| formula | space group | theory | result |
|---|---|---|---|
| ZnPdPtZr | I4̄m2, #119 | PET-OMat-S (machine-learned potential) | cell volume V 131.5 Å³; number of atoms in the cell 8; volume per atom 16.44 Å³ |
| Li4C2S5O | P1 | PBE | cell volume V 229.5 Å³; number of atoms in the cell 12 |
| Al₃NiPt₂ | P4̄m2, #115 | PBEsol | cell volume V (Z = 1) 98.11 Å³ |
| Au₄Pd | C2/m, #12 | PET-OMat-S (machine-learned potential) | cell volume V (Z = 2) 173.6 Å³ |
| SnBi₂PbO₆ | R3, #146 | MACE-MPA-0+D3(BJ) (machine-learned potential) | cell volume V (hexagonal axes) 475.0 Å³; number of atoms in the cell 30 |
| GdZrSb | I4/mmm | r2SCAN+rVV10 | cell volume V (Z = 4) 306.7 Å³ |
| BiK₃Te₃ | P2₁3, #198 | r2SCAN | cell volume V (28 atoms) 1137 Å³ |
| KRb3Li4Te4 | I4mm | PET-OMat-S (machine-learned potential) | cell volume V 777.0 Å³; number of formula units Z 2 |
| P₂O₃ (phosphorus trioxide) | P3̄m1, #164 | PW91 | cell volume V (5 atoms) 87.22 Å³ |
| Cs3Nb2Cl9 | P63/mmc | r2SCAN+rVV10 | cell volume V 809.2 Å³; number of formula units Z 2 |
| TaWMo4 | Cmmm | EAM (force field) | cell volume V 192.4 Å³; number of atoms in the cell 12; volume per atom 16.03 Å³ |
| IrNdCl | R3̄m, #166 | rev-vdW-DF2 | cell volume V (hexagonal axes, 18 atoms) 458.6 Å³ |
| UW3N8 | Pm-3m | PBEsol | cell volume V (Z = 1) 122.3 Å³; volume per atom 10.19 Å³ |
| EuBa₃Br₄F₄ | P4mm, #99 | r2SCAN | cell volume V (Z = 1) 294.0 Å³ |
| Zn₄CdS₃Se₂ | I4̄m2, #119 | PBEsol | cell volume V 429.3 Å³; number of atoms in the cell 20 |
| Sc3BN4 | I4/mmm | r2SCAN | cell volume V (16 atoms) 168.0 Å³; volume per atom 10.50 Å³ |
| RbPSe₆ | Pca2₁, #29 | LAK | cell volume V 1008 Å³; number of atoms in the cell 32 |
| NaCl-type gadolinium arsenide | - | HSEsol | cell volume V 198.3 Å³; number of formula units Z 4 |
| Al₃BN₄ | Cm, #8 | HSE06 | cell volume V 147.5 Å³; number of atoms in the cell 16 |
| RbCeSe2 | R-3m | PBEsol | cell volume V (hexagonal axes, Z = 3) 382.1 Å³ |
| NiIr₂ | I4/mmm, #139 | PET-OMat-S (machine-learned potential) | cell volume V 80.12 Å³; number of formula units Z 2; volume per atom 13.35 Å³ |
| MoNb | Cmmm, #65 | MACE-MPA-0 (machine-learned potential) | cell volume V (4 atoms) 67.14 Å³ |
| NiTi₄Hf₂Sb | Pm, #6 | r2SCAN | cell volume V 140.6 Å³; number of formula units Z 1; volume per atom 17.58 Å³ |
| TaNi2Cu | Pmmm | r2SCAN | cell volume V 49.96 Å³; number of atoms in the cell 4 |